DFT results

Task: estimate the r²SCAN result for LaAgZn<sub>2</sub> in Cmcm.
Answer: energy above hull 18 meV/atom, cohesive energy 2.76 eV/atom, states at Fermi level 0.61 per eV per atom, unenhanced Sommerfeld coefficient 5.72 mJ/(mol K²) and density 7.52 g/cm³

Task: estimate the r²SCAN result for MgPtIn<sub>4</sub> in Cmcm.
Answer: cohesive energy 3.17 eV/atom, states at Fermi level 0.27 per eV per atom, unenhanced Sommerfeld coefficient 3.78 mJ/(mol K²), density 8.26 g/cm³ and formation energy with spin-orbit coupling -0.334 eV/atom

Task: estimate the r²SCAN result for NiIrPt in P4/nmm.
Answer: energy above hull 59 meV/atom, cohesive energy 5.85 eV/atom, states at Fermi level 1.04 per eV per atom, unenhanced Sommerfeld coefficient 7.35 mJ/(mol K²), density 18.36 g/cm³ and formation energy with spin-orbit coupling -0.031 eV/atom

Task: estimate the r²SCAN result for K(H3PO4)(H2PO4) in P21/c.
Answer: vibrational entropy (50 K) 35 J/(mol K), vibrational entropy (100 K) 90 J/(mol K), vibrational entropy (200 K) 176 J/(mol K), vibrational entropy (298 K) 246 J/(mol K), vibrational entropy (600 K) 419 J/(mol K) and vibrational entropy (1000 K) 582 J/(mol K)

Q: What does r²SCAN give for Ge3P4 in P-43m?
A: The lowest optical phonon at the zone centre (negative if imaginary) is 111.1 cm⁻¹, the mean linear thermal expansion coefficient at 300 K is 5.605 10⁻⁶/K, the mean Grüneisen parameter at 300 K is 0.607, the heat capacity at constant pressure at 300 K is 154.14 J/(mol K) and the entropy at 298.15 K is 183.40 J/(mol K).

Task: estimate the PBEsol+DMFT result for FeTiAs in P-62m.
Answer: electronic heat capacity coefficient γ 39.54 mJ/(mol K²)

Q: What does r2SCAN+rVV10 give for Y8SiTe3S3 in R-3m?
A: The energy above hull is 51 meV/atom, the cohesive energy is 5.44 eV/atom, the states at Fermi level is 0.40 per eV per atom, the unenhanced Sommerfeld coefficient is 14.2 mJ/(mol K²), the density is 5.16 g/cm³ and the formation energy with spin-orbit coupling is -1.680 eV/atom.

Q: What does r²SCAN give for stannite Cu2MnSnS4 in I-42m?
A: The vibrational entropy (50 K) is 32.8 J/(mol K), the vibrational entropy (100 K) is 91.2 J/(mol K), the vibrational entropy (200 K) is 188.8 J/(mol K), the vibrational entropy (298 K) is 258.4 J/(mol K), the vibrational entropy (600 K) is 391.2 J/(mol K) and the vibrational entropy (1000 K) is 492.0 J/(mol K).

Q: What does PBEsol+DMFT give for VTe2 in P-3m1?
A: The electronic heat capacity coefficient γ is 18.774 mJ/(mol K²).

Task: estimate the r²SCAN result for Ca2Rh2Al3 in C2/m.
Answer: energy above hull 16 meV/atom, cohesive energy 4.44 eV/atom, states at Fermi level 0.41 per eV per atom, unenhanced Sommerfeld coefficient 6.86 mJ/(mol K²) and density 4.39 g/cm³

Q: What does PBEsol+DMFT give for V<sub>3</sub>HfSSe<sub>7</sub> in Cm?
A: The electronic heat capacity coefficient γ is 57.55 mJ/(mol K²).

Q: What does r²SCAN give for Ta<sub>2</sub>V<sub>3</sub>Rh in P6<sub>3</sub>/mmc?
A: The energy above hull is 0.0 meV/atom, the cohesive energy is 6.21 eV/atom, the states at Fermi level is 0.86 per eV per atom, the unenhanced Sommerfeld coefficient is 12.24 mJ/(mol K²), the density is 11.42 g/cm³ and the formation energy with spin-orbit coupling is -0.318 eV/atom.